First-principles data

With HSEsol, we obtain for Tl2Hg4AlBr4Cl5 (space group P1) a magnetic moment per formula unit of 0.00 μB. With DFT-HSE06, we obtain for NbFe2Co8 intermetallic (space group C2/m) (remark: another spin order may be lower) a total magnetic moment of 19.77 μB/formula unit. With r2SCAN+rVV10, we obtain for the rubidium silver neptunium selenide Rb2Ag2NpSe4 (space group C2/m) a total spin moment per formula unit of 0.00 μB. With r2SCAN+rVV10, we obtain for the potassium beryllium phosphide K4BeP2 (space group R-3m) a magnetic moment per formula unit of 0.00 μB. Calculations on Sr2Ni5Zn12 intermetallic (space group R-3m) with DFT-r2SCAN yield a total spin moment per formula unit of 0.00 μB. With PBE0, we obtain for MnHgSe2 (space group Cm) a total spin moment of 0.00 μB/formula unit. With r2SCAN+U, we obtain for the cesium potassium tungsten fluoride CsK2WF6 (space group P2_1/c) a magnetic moment per formula unit of 3.0 μB. Calculations on alpha-NaAsF6 with r2SCANh yield a total magnetic moment of 0.00 μB per formula unit. Calculations on the hafnium vanadium oxide HfVO3 (space group Pnma) with r2SCAN+U yield a magnetic moment of 0.00 μB/formula unit. With DFT-r2SCAN, we obtain for ZrTaFeRu intermetallic (space group P4mm) a total spin moment of 1.0 μB/formula unit. Calculations on LiFeGaF6 (space group P42nm) with r2SCAN+U yield a magnetic moment of 0.00 μB per formula unit. With r2SCAN+rVV10, we obtain for AlHSe (space group C2/c) a total magnetic moment of 0.00 μB per formula unit. With DFT-r2SCAN, we obtain for the lead titanium manganese oxide Pb2TiMnO6 (space group P4/mmm) (remark: another spin order may be lower) a magnetic moment per formula unit of 3.03 μB. Calculations on the gadolinium rhodium iodide GdRhI (space group P-3m1) with r2SCAN+rVV10 yield a net magnetic moment per formula unit of 0.00 μB. With SOGGA, we obtain for Sr2CuMnO3Se (space group P4/nmm) (remark: another spin order may be lower) a net magnetic moment of 4.0 μB per formula unit. With BLYP, we obtain for IrCo5Ni intermetallic (space group I4mm) (remark: another spin order may be lower) a net moment of 8.36 μB/formula unit. With DFT-r2SCAN, we obtain for the sodium nickel rhodium germanide Na2NiRhGe2 (space group P-4m2) (remark: the magnetic order is undecided) a net magnetic moment of 0.00 μB per formula unit. With DFT-r2SCAN, we obtain for MnNi2Ga3 intermetallic (space group P4/mmm) a total spin moment of 3.17 μB per formula unit. With DFT-r2SCAN, we obtain for TaWCN (space group P-6) a total magnetic moment of 0.00 μB per formula unit. Calculations on the lead copper sulfide PbCu2S2 (space group P-3m1) with r2SCAN+rVV10 yield a total magnetic moment per formula unit of 0.00 μB. With DFT-r2SCAN, we obtain for La2EuZnO5 (space group I4/mcm) (remark: the magnetic order is undecided) a net moment of 7.00 μB per formula unit. Calculations on cubic Laves phase PuPt2 with DFT (LDA) yield a net moment per formula unit of 5.09 μB. Calculations on the zirconium niobium carbide Zr5NbC6 (space group C2/m) with DFT-r2SCAN yield a total magnetic moment per formula unit of 0.00 μB. Calculations on the magnesium chromium vanadium sulfide Mg2CrV3S8 (space group R-3m) with DFT-r2SCAN yield a total spin moment of 9.00 μB per formula unit.